First-principles data

Crystal & Space group & Theory & Result \\
\hline
S$_{19}$Sm$_{10}$ & No. 86 & r²SCAN shifted to the HSE06 gap & refractive index at long wavelengths 2.80; electronic permittivity 7.84; refractive index at 589 nm 3.11; birefringence at long wavelengths 0.230; birefringence at 589 nm 0.376; onset of direct absorption at 1 per μm 2.34 eV \\
Cu$_{2}$K$_{2}$Te$_{4}$Zr & No. 21 & r²SCAN+rVV10 shifted to the HSE06 gap & refractive index at long wavelengths 2.66; electronic permittivity 7.05; refractive index at 589 nm 3.10; birefringence at long wavelengths 0.094; birefringence at 589 nm 0.114; onset of direct absorption at 1 per μm 2.27 eV \\
KAlBr$_{4}$ (potassium tetrabromoaluminate) & No. 52 & r²SCAN+rVV10 shifted to the HSE06 gap & refractive index at long wavelengths 1.72; electronic permittivity 2.96; refractive index at 589 nm 1.75; birefringence at long wavelengths 0.006; birefringence at 589 nm 0.006; Abbe number 38 \\
MgZrO$_{3}$ (magnesium zirconate) & No. 148 & r²SCAN shifted to the HSE06 gap & refractive index at long wavelengths 1.93; electronic permittivity 3.71; refractive index at 589 nm 1.96; birefringence at long wavelengths 0.100; birefringence at 589 nm 0.107; Abbe number 44 \\
Br$_{6}$DyGd & No. 5 & r²SCAN+rVV10 shifted to the HSE06 gap & refractive index at long wavelengths 1.84; electronic permittivity 3.37; refractive index at 589 nm 1.87; birefringence at long wavelengths 0.029; birefringence at 589 nm 0.032; Abbe number 31 \\
AgCa$_{2}$F$_{6}$ & No. 2 & r²SCAN shifted to the HSE06 gap & refractive index at long wavelengths 1.59; electronic permittivity 2.52; refractive index at 589 nm 1.62; birefringence at long wavelengths 0.172; birefringence at 589 nm 0.210; Abbe number 19 \\
BaFe2Nb2O9 & Fmm2 & r²SCAN+U shifted to the HSE06 gap & refractive index at long wavelengths 2.16; electronic permittivity 4.68; refractive index at 589 nm 2.27; birefringence at long wavelengths 0.073; birefringence at 589 nm 0.107; onset of direct absorption at 1 per μm 3.14 eV \\
SrTe2 & Pnma & r²SCAN+rVV10 shifted to the HSE06 gap & refractive index at long wavelengths 4.11; electronic permittivity 16.9; refractive index at 589 nm 4.21; birefringence at long wavelengths 1.667; birefringence at 589 nm 1.534; onset of direct absorption at 1 per μm 1.09 eV \\
In$_{2}$STe$_{2}$ & No. 12 & r²SCAN+rVV10 shifted to the HSE06 gap & refractive index at long wavelengths 2.64; electronic permittivity 6.96; refractive index at 589 nm 3.00; birefringence at long wavelengths 0.051; birefringence at 589 nm 0.248; onset of direct absorption at 1 per μm 2.23 eV \\
InLaMo$_{2}$O$_{8}$ & No. 164 & r²SCAN+U shifted to the HSE06 gap & refractive index at long wavelengths 1.92; electronic permittivity 3.69; refractive index at 589 nm 1.98; birefringence at long wavelengths 0.031; birefringence at 589 nm 0.023; Abbe number 21 \\